Calculations on LiYO2 (space group Pnma) with r2SCAN meta-GGA yield a conventional cell volume (Z = 4) of 198.2 Å³ and a volume per atom of 12.39 Å³.